- rhombohedral intermetallic MgAg₃Al₃ in #148: r2SCAN states at the Fermi level per eV per atom of its element (Ag 4d) 0.048, states at the Fermi level per eV per atom of its element (Al 3p) 0.36
- trigonal thallium pyrovanadate in #164, conduction-band electrons: r2SCAN+SOC Seebeck coefficient at 900 K (doping 1e+18 per cm³) -687 μV/K, Seebeck coefficient at 900 K (doping 1e+19 per cm³) -489 μV/K, Seebeck coefficient at 900 K (doping 1e+20 per cm³) -293 μV/K, Seebeck coefficient at 900 K (doping 1e+21 per cm³) -120 μV/K